Compound & Space group & Method & Result \\
\hline
LaLuAl2O6 & P-3m1 & r2SCAN & unit cell volume 123.8 Å³; number of atoms in the cell 10 \\
Be27PoS26 & R3m & r2SCAN & unit cell volume (hexagonal axes, Z = 3) 2409 Å³ \\
InAl3N4 & Pm & r2SCAN & unit cell volume (8 atoms) 92.73 Å³ \\
Ti4N4SO & Cm & PBEsol & unit cell volume 332.1 Å³; number of atoms in the cell 20 \\
Cd2AuGaO4 & C2/m & r2SCAN & unit cell volume 210.9 Å³; number of atoms in the cell 16 \\
Mn3F10 & P-1 & r2SCAN+U & unit cell volume (Z = 2) 385.3 Å³ \\
YTaO4 & I-4m2 & PBE & unit cell volume 179.4 Å³; number of atoms in the cell 12 \\
Sr2H2ClBr & P4mm & PET-OMAD-S (machine-learned potential) & unit cell volume (Z = 1) 119.3 Å³ \\
HfSn2GeO8 & Immm & vdW-DF-cx & unit cell volume (Z = 2) 287.7 Å³ \\
Ag2CoSn & Pmm2 & PBE & unit cell volume (8 atoms) 139.9 Å³ \\
Ti4PtAg & P4/mmm & BEEF-vdW & unit cell volume (Z = 1) 102.0 Å³; volume per atom 16.99 Å³ \\
TiV6Mo5 & Cmmm & r2SCAN & unit cell volume 345.8 Å³; number of atoms in the cell 24 \\
Hf2CuPdAl2 & C2/m & PBEsol & unit cell volume 191.9 Å³; number of atoms in the cell 12; volume per atom 15.99 Å³ \\
ScAlN2 & I41/amd & HSEsol & unit cell volume 155.7 Å³; number of atoms in the cell 16; volume per atom 9.730 Å³ \\
NbTaMo2 & Cmmm & PBEsol & unit cell volume 130.5 Å³; number of formula units Z 2; volume per atom 16.32 Å³ \\
SrScAu2Ga2 & P-3m1 & HISS & unit cell volume 130.3 Å³; number of atoms in the cell 6 \\
In2NAs & P-4m2 & PBEsol & unit cell volume (8 atoms) 167.9 Å³ \\
C2H8CaO6P2 & C2/c & r2SCAN+rVV10 & unit cell volume 760.8 Å³; number of atoms in the cell 76; volume per atom 10.01 Å³ \\
Y5N & R-3m & optPBE-vdW & unit cell volume (hexagonal axes) 478.5 Å³; number of atoms in the cell 18 \\
Ge4As3P & I4mm & r2SCAN & unit cell volume 315.5 Å³; number of formula units Z 2; volume per atom 19.72 Å³ \\
alpha-Ga2O3 & R-3c & PBEsol & unit cell volume (hexagonal axes) 291.2 Å³; number of atoms in the cell 30; volume per atom 9.708 Å³ \\
CsKTe3 & Cmc21 & PBE & unit cell volume (20 atoms) 870.7 Å³ \\
AuCd-type NbPt & - & PET-OMAD-S (machine-learned potential) & unit cell volume (4 atoms) 63.64 Å³ \\
AuCuIn2Sn6 & C2 & PET-OMat-S (machine-learned potential) & unit cell volume 506.6 Å³; number of atoms in the cell 20 \\